Benchmark for rock-salt KCl

TO phonon. Measurements give 142 cm⁻¹ (infrared reflectivity oscillator fit), 143 cm⁻¹ (table mostly at 300 K) and 146 cm⁻¹. Calculations give 147 cm⁻¹ with vdW-DF2, 106 cm⁻¹ with revPBE, 131 cm⁻¹ with hybrid DFT (HSE06), 149 cm⁻¹ with r2SCAN-L, 123 cm⁻¹ with AM05, 144 cm⁻¹ with PBE+D3, 131 cm⁻¹ with PBE0, 161 cm⁻¹ with DFT (LDA), 152 cm⁻¹ with vdW-DF3-opt2, 138 cm⁻¹ with DFT-PBEsol, 154 cm⁻¹ with r2SCAN+D3, 127 cm⁻¹ with revTPSS, 126 cm⁻¹ with DFT-PBE and 145 cm⁻¹ with DFT (r2SCAN).

Entropy at 300 K. Experiment gives 82.59 J/(mol K) (standard entropy, 298.15 K). Calculations give 84.2 J/(K mol KCl) with PET-OMAD-S (machine-learned potential), 77.94 J/(K mol KCl) with DFT (LDA), 82.82 J/(K mol KCl) with DFT-PBEsol and 85.36 J/(K mol KCl) with DFT-PBE.

C12. Experiment gives 7.11 GPa (cubic, single crystal, 298 K), 6.6 GPa (single crystal, 300 K, adiabatic) and 7.1 GPa (NaCl type, single crystal, 298 K). Calculations give 4.3 GPa with vdW-DF-cx, 5.1 GPa with optB88-vdW, 5.77 GPa with WC, 6.4 GPa with hybrid DFT (HSE06), 6.8 GPa with DFT (LDA), 6.4 GPa with B3LYP, 7.91 GPa with PET-OMat-S (machine-learned potential), 5.7 GPa with DFT (r2SCAN), 5.4 GPa with r2SCAN+rVV10, 6.2 GPa with HSEsol, 6.33 GPa with DFT-PBE, 4.9 GPa with optB86b-vdW, 6.3 GPa with PBE0 and 6.14 GPa with DFT-PBEsol.